DFT results

HoPt2Si2 [P4/nmm] | r²SCAN | cell volume V (Z = 2) 169.9 Å³
GaAl2BP4 [Pm] | optPBE-vdW | unit cell volume 147.9 Å³ | number of atoms in the cell 8 | volume per atom 18.49 Å³
monoclinic Ru<sub>3</sub>MgSb<sub>3</sub> [P2/m, no. 10] | r²SCAN+rVV10 | conventional cell volume 1247 Å³ | number of atoms in the cell 70 | volume per atom 17.82 Å³
trigonal SnSi<sub>2</sub> [P3m1, no. 156] | MACE-MPA-0 (machine-learned potential) | volume of the unit cell (Z = 4) 299.5 Å³
monoclinic Nb<sub>4</sub>Fe<sub>2</sub>Rb<sub>2</sub>O<sub>13</sub> [C2/m, no. 12] | PBE+U | volume of the conventional unit cell (Z = 2) 632.9 Å³ | volume per atom 15.07 Å³
triclinic Mo<sub>2</sub>RhTe<sub>4</sub> [P-1, no. 2] | HSE06+D3 | cell volume (14 atoms) 320.0 Å³
PtCoCuNi5 [I212121] | EAM (force field) | conventional cell volume (32 atoms) 360.1 Å³
chalcopyrite InAgSe<sub>2</sub> [I-42d, no. 122] | GGA-PBEsol | unit cell volume (16 atoms) 437.0 Å³